r²SCAN predicts that Cu4Ti7S16 (space group R3m, rhombohedral) has an energy above the hull (EAH) of 0.0 meV atom⁻¹, a cohesive energy of the solid of 4.79 eV/atom, a density of states at the Fermi level of 0.11 per eV per atom, a bare Sommerfeld coefficient of 7.0 mJ/(mol K²) and a theoretical density of 3.70 g/cc. r²SCAN predicts that Ba3Zn10In (space group Immm, orthorhombic) has an energy above the hull (EAH) of 113 meV atom⁻¹, a cohesive energy of the solid of 1.85 eV/atom, a density of states at the Fermi level of 0.40 per eV per atom, a bare Sommerfeld coefficient of 13.3 mJ/(mol K²) and a theoretical density of 6.24 g/cc.